r²SCAN+rVV10 predicts that AlSr3O4F [I4/mcm, tetragonal] has a formation energy per atom of -3.42 eV atom⁻¹.
r²SCAN+rVV10 predicts that La3SeS2 [P-3m1] has a formation energy per atom of -2.40 eV atom⁻¹.